Calculated properties

wolframite-type MnMoO4 [P2/c, no. 13] / hybrid DFT (HSE06) / unit cell volume: 137.4 Å³ / number of atoms in the cell: 12 / volume per atom: 11.45 Å³
AgCuSn8 [C222, no. 21] / DFT-PBEsol / unit cell volume: 492.5 Å³ / number of atoms in the cell: 20 / volume per atom: 24.63 Å³
Zn2SnTe3 [P-3m1, no. 164] / hybrid DFT (HSE06) / unit cell volume: 156.4 Å³ / number of atoms in the cell: 6
Ag2PbSnSe4 [I-4, no. 82] / PBE+D3(BJ) / unit cell volume (Z = 2): 489.6 Å³
C14H14CdO8 [P-1, no. 2] / r2SCAN+rVV10 / unit cell volume: 677.1 Å³ / number of atoms in the cell: 74
La2Ag4ZnIn3 [Amm2, no. 38] / PET-OMAD-S (machine-learned potential) / unit cell volume: 461.1 Å³ / number of atoms in the cell: 20
33R-SiC / DFT (r2SCAN) / unit cell volume (hexagonal axes): 681.9 Å³ / number of formula units Z: 33
Hf6PtPd [Pm-3, no. 200] / DFT-PBEsol / unit cell volume (Z = 1): 152.9 Å³
Cs5Co2F12 [P2/m] / r2SCAN+U / unit cell volume (19 atoms): 384.6 Å³
SnGe2S3 [Cm, no. 8] / DFT-PBE (remark: doubtful: it relaxed to a cell whose proportions differ from the given one's by over 8%) / unit cell volume (Z = 2): 269.5 Å³
diamond-cubic Ge [Fd-3m] / DFT (LDA) / unit cell volume (8 atoms): 182.4 Å³
Zr2CoRh [Pmn21] / DFT (r2SCAN) / unit cell volume (8 atoms): 138.2 Å³
ScMn6AlGe5 [P-6m2] / DFT (r2SCAN) / unit cell volume: 189.9 Å³ / number of formula units Z: 1 / volume per atom: 14.61 Å³
Ti3Fe5RuSi3 [Imm2, no. 44] / BEEF-vdW / unit cell volume: 285.6 Å³ / number of formula units Z: 2 / volume per atom: 11.90 Å³
W2Al [P-3m1, no. 164] / SevenNet-0 (machine-learned potential) / unit cell volume (3 atoms): 47.03 Å³
Sn4S2SeTe [C2/m, no. 12] / DFT-PBEsol / unit cell volume (16 atoms): 416.4 Å³